Calculated properties

| crystal | symmetry | system | theory | relaxation volume of one C interstitial [Å3] | change in total magnetization of the cell upon insertion of one C atom [μ_B] |
|---|---|---|---|---|---|
| WMo | Fd-3m | point defect C_i | r2SCAN meta-GGA | 9.1 | 0.00 |